BaCa3Ga2 [Cmmm] was studied in r2SCAN meta-GGA, where its maximum spin moment within an atomic sphere equals 0.20 μ_B.